DFT results

r²SCANh predicts that RbCu2S3 (rubidium copper sulfide) (No. 12) has a volume of the conventional unit cell (Z = 4) of 522.7 Å³.
r²SCAN+D3(BJ) gives W2SeTe3 (Pm) a volume of the conventional unit cell of 298.6 Å³, a number of formula units Z of 2 and a volume per atom of 24.88 Å³.
r2SCAN meta-GGA gives intermetallic PaOsSn (No. 189) a volume of the conventional unit cell (Z = 3) of 190.3 Å³.
SevenNet-l3i5 (machine-learned potential) gives RbAuSe2 (rubidium gold selenide) (No. 127) a volume of the conventional unit cell of 248.8 Å³ and a number of atoms in the cell of 8.
r2SCAN meta-GGA gives intermetallic PdAu6Ga (No. 139) a volume of the conventional unit cell of 270.7 Å³ and a number of formula units Z of 2.
r2SCAN meta-GGA predicts that intermetallic Ir2Al3 (No. 164) has a volume of the conventional unit cell (5 atoms) of 77.45 Å³.
DFT (PBEsol) gives intermetallic SrMg2Bi2 (No. 164) a volume of the conventional unit cell of 156.7 Å³ and a number of atoms in the cell of 5.
vdW-DF3-opt2 gives Hg3AsS4Br (No. 186) a volume of the conventional unit cell of 451.1 Å³ and a number of formula units Z of 2.
GFN1-xTB (tight binding) predicts that intermetallic MoW7 (No. 123) has a volume of the conventional unit cell (8 atoms) of 137.7 Å³ and a volume per atom of 17.21 Å³.
r2SCAN meta-GGA gives Tl3InP2Bi2 (No. 5) a volume of the conventional unit cell of 530.5 Å³, a number of formula units Z of 2 and a volume per atom of 33.16 Å³.
r2SCAN meta-GGA predicts that MgSiN2 (No. 160) has a volume of the conventional unit cell (hexagonal axes, Z = 3) of 129.6 Å³.
DFT (PBEsol) predicts that TiTa2Sb (Ama2) has a volume of the conventional unit cell of 282.8 Å³ and a number of formula units Z of 4.
OFR2 predicts that intermetallic Pt3CuAl2 (No. 156) has a volume of the conventional unit cell (6 atoms) of 87.02 Å³.
r²SCAN+U predicts that V6O7F5 (P1) has a volume of the conventional unit cell of 193.7 Å³ and a number of formula units Z of 1.
DFT (PBEsol) predicts that intermetallic LaY2ScIn4 (No. 166) has a volume of the conventional unit cell (hexagonal axes, Z = 3) of 616.3 Å³.
DFT (PBEsol) gives YNaSe2 (yttrium sodium selenide) (No. 164) a volume of the conventional unit cell (4 atoms) of 101.6 Å³.
WC predicts that CuAu-ordered Ga2AsP has a volume of the conventional unit cell of 87.04 Å³ and a number of atoms in the cell of 4.
r²SCAN+rVV10 predicts that BaOs2F12 (barium osmium fluoride) (No. 2) has a volume of the conventional unit cell (Z = 1) of 205.3 Å³.
r²SCAN+U predicts that V3O3(PO4) (R3m) has a volume of the conventional unit cell (hexagonal axes) of 386.1 Å³ and a number of formula units Z of 3.
r2SCAN meta-GGA gives VMn2 (Fd-3m) a volume of the conventional unit cell (Z = 8) of 277.4 Å³.
PBE0 gives CaZnSi2N4 (No. 82) a volume of the conventional unit cell (Z = 2) of 179.5 Å³.
SevenNet-0 (machine-learned potential) gives ZrTiCo2Ni2Zn2 (No. 115) a volume of the conventional unit cell (8 atoms) of 106.1 Å³.
r²SCAN+U predicts that Rb2UBr5F (No. 8) has a volume of the conventional unit cell (18 atoms) of 651.6 Å³.
DFT-LDA gives TeOS (No. 11) a volume of the conventional unit cell (6 atoms) of 100.7 Å³.
r²SCAN+D3(BJ) gives CdHg3ZnS5 (cadmium mercury zinc sulfide) (No. 160) a volume of the conventional unit cell (hexagonal axes) of 725.0 Å³ and a number of atoms in the cell of 30.
r2SCAN meta-GGA predicts that Sr5Hf2Ta11Fe8Ru4Sb13S5 (No. 115) has a volume of the conventional unit cell (Z = 1) of 973.9 Å³ and a volume per atom of 20.29 Å³.
PET-MAD-S 1.6 (machine-learned potential) gives Hf2IrPtCu2Al2 (No. 99) a volume of the conventional unit cell of 123.6 Å³, a number of atoms in the cell of 8 and a volume per atom of 15.45 Å³.
r2SCAN meta-GGA gives intermetallic Hf5CoIn3 (No. 193) a volume of the conventional unit cell (Z = 2) of 371.9 Å³.
r²SCAN+rVV10 predicts that Ag18Bi5RuSe18 (P1) has a volume of the conventional unit cell of 969.4 Å³, a number of formula units Z of 1 and a volume per atom of 23.08 Å³.
r2SCAN meta-GGA predicts that intermetallic Y3Pd3Zn (No. 63) has a volume of the conventional unit cell (Z = 4) of 598.1 Å³.
r²SCAN+rVV10 predicts that Na2Mn2OS2 (No. 139) has a volume of the conventional unit cell (14 atoms) of 234.9 Å³.
PET-OMAD-S (machine-learned potential) gives WO3 (Pm-3m) a volume of the conventional unit cell of 55.13 Å³ and a number of atoms in the cell of 4.